First-principles data

When Cr3Mn3In2 [P4/mmm] is calculated with r²SCAN, the unit cell volume (Z = 1) is 128.4 Å³ and the volume per atom is 16.05 Å³.

We ran r²SCAN on Sr₄GeSiB₄O₁₄ [P1] and found that its cell volume V (24 atoms) is 287.8 Å³ and its volume per atom is 11.99 Å³.